According to optB86b-vdW, 3R-CaSi2 (#166) has a unit cell volume (hexagonal axes, 9 atoms) of 199.3 Å³ and a volume per atom of 22.15 Å³.
According to rev-vdW-DF2, Hf5SbTe4 (#38) has a cell volume V (20 atoms) of 467.2 Å³.
At the PBEsol level, Nb shows a volume of the unit cell of 35.42 Å³ and a number of atoms in the cell of 2.
At the PET-MAD-S 1.6 (machine-learned potential) level, Mg4Pd3Cu (#63) shows a volume of the unit cell of 497.8 Å³ and a number of atoms in the cell of 32.
According to r²SCAN, AgZnSbTe4 (#82) has a unit cell volume (14 atoms) of 477.7 Å³.
At the rSCAN level, MgO shows a unit-cell volume of 73.36 Å³, a number of atoms in the cell of 8 and a volume per atom of 9.170 Å³.
At the r2SCAN+SOC level, A15 Ta3Au (Pm-3n) shows a volume of the conventional unit cell (8 atoms) of 140.9 Å³ and a volume per atom of 17.61 Å³.
According to MACE-MPA-0 (machine-learned potential), SrBiNO2 (#140) has a volume of the conventional unit cell (Z = 4) of 309.3 Å³.
At the MS2 level, LaB4C4 (P-6m2) shows a unit cell volume (Z = 1) of 116.4 Å³.
According to PET-MAD-S 1.6 (machine-learned potential), Al3Y3AgCuHg (#174) has a volume of the conventional unit cell (Z = 1) of 189.6 Å³.
At the PBE level, Ga2In3BN6 (#8) shows a unit cell volume (Z = 2) of 305.2 Å³.
According to PET-OMat-S (machine-learned potential), Cd3Hg2Se5 (I-4m2) has a unit cell volume of 605.5 Å³, a number of formula units Z of 2 and a volume per atom of 30.27 Å³.